| formula | symmetry | system | method | remark | result |
|---|---|---|---|---|---|
| GaAs0.5625P0.4375/Al0.3125Ga0.6875As on GaAs(110) | - | - | HSE06 with spin–orbit coupling | - | electron barrier from the first layer into the second 0.100 eV; hole barrier from the first layer into the second 0.028 eV; calculated first layer's gap 1.591 eV; calculated second layer's gap 1.719 eV |
| triclinic V4O7 | P-1, #2 | - | PBEsol+U | - | electronic permittivity 12.3; ionic permittivity 16.2; refractive index 3.51; birefringence 0.833; reflectance below the gap 0.310; electronic polarisability 21.0 Å³ per formula unit |
| Ba2GaVO6 | Fm-3m | - | PET-OMAD-S (machine-learned potential) | - | bulk modulus 162 GPa |
| monoclinic In2Ga3P4Sb | Cm, #8 | - | PBEsol | - | energy of formation -0.2 eV per atom |
| hexagonal CaSrP2 | P-62m, #189 | Si atom occupying a P lattice site, site 2e at 0 0 0.19 | r2SCAN+rVV10 with HSE06 band edges | - | unpaired electrons (charge +1) 2; unpaired electrons (charge 0) 1; unpaired electrons (charge -1) 0.00 |
| Y2Ni7Zn3 | P2/m | - | r2SCAN | - | states at the Fermi level per eV per atom of its element (Y 4d) 0.51; states at the Fermi level per eV per atom of its element (Ni 3d) 0.54; states at the Fermi level per eV per atom of its element (Zn 3d) 0.016 |
| Y2Co2Ni15 | R-3m | - | r2SCAN with spin–orbit coupling | - | spin magnetisation 0.57 T |
| apatite Ca5P3O12F | - | at 300 K | r2SCAN | - | cubic forces at classical thermal displacements percent of harmonic 14 |
| Sr2RuAgN | P4/mmm | - | PET-OMAD-S (machine-learned potential) | without LO-TO splitting | top optical phonon 692 cm⁻¹ |
| tetragonal AgNi2Mg3 | P4/mmm, #123 | - | r2SCAN | - | absorption of a small sphere in water (400 to 700 nm) 19 μm²/μm³; absorption of a small sphere in water (700 to 1350 nm) 4.2 μm²/μm³ |
| cubic TiCaSe3 | Pm-3m, #221 | - | r2SCAN | - | energy of formation -1.3 eV per atom |
| Be4TeS3 | I-42m | (110) surface | r2SCAN+rVV10 | - | surface energy 0.7 J/m² |